Simulation summary

ZnGa4As4S in #160; r2SCAN; unit-cell volume (hexagonal axes) 666.3 Å³; number of formula units Z 3; volume per atom 22.21 Å³
sodium thorium telluride Na2ThTe3 in #12; r2SCAN+rVV10; unit cell volume (Z = 4) 789.8 Å³
intermetallic NiAgCu2 in #164; SCAN; volume of the conventional unit cell 50.43 Å³; number of atoms in the cell 4; volume per atom 12.61 Å³
zinc-blende CdTe; PBE; cell volume V (Z = 4) 290.1 Å³; volume per atom 36.26 Å³
intermetallic AuCuGa4 in #123; PBEsol; unit cell volume (6 atoms) 103.1 Å³
indium selenide InSe2 in #12; r2SCAN+rVV10; cell volume (Z = 4) 313.3 Å³
Cs2PdMgBr6 in I4/mmm; r2SCAN; volume of the conventional unit cell (Z = 2) 656.4 Å³
Hf5In2H4 in I4/mmm; r2SCAN; unit cell volume 334.0 Å³; number of formula units Z 2; volume per atom 15.18 Å³
Ti3Te2Se in #12; BEEF-vdW; volume of the unit cell 546.8 Å³; number of formula units Z 4; volume per atom 22.78 Å³
marcasite-type FeSe2; PET-OMat-S (machine-learned potential); conventional cell volume 99.56 Å³; number of atoms in the cell 6
zircon-type ScVO4 in #141; r2SCAN+rVV10; unit cell volume 279.1 Å³; number of atoms in the cell 24
strontium manganese oxide SrMn2O3 in #65; CHGNet 0.3.0 (machine-learned potential); volume of the unit cell (12 atoms) 181.7 Å³